Computed values

Compound; Space group; Method; HSE06-D4 adsorption energy of CO [eV]
ScBiS3(11-20) surface; R3c; the study of adsorption in HSE06+D4 (starting from r²SCAN+rVV10's structures); -0.70